Calculated properties

DFT-r2SCAN run on Sr2Cu3Ga2 (space group C2/m) finished: perceptual lightness L* = 79, CIE a* = -1, b* coordinate in CIELAB colour space = 6, metric chroma C*ab = 6
DFT-r2SCAN run on Na₆BaHg₂ (space group No. 123) finished: perceptual lightness L* = 94, CIE a* = 0.00, b* coordinate in CIELAB colour space = 3, metric chroma C*ab = 3
DFT-r2SCAN run on CoIrSn₄ (space group No. 123) finished: perceptual lightness L* = 77, CIE a* = -5, b* coordinate in CIELAB colour space = 3, metric chroma C*ab = 6
DFT-r2SCAN run on ThRh₂Si₂ (space group No. 139) finished: perceptual lightness L* = 74, CIE a* = 1, b* coordinate in CIELAB colour space = 3, metric chroma C*ab = 3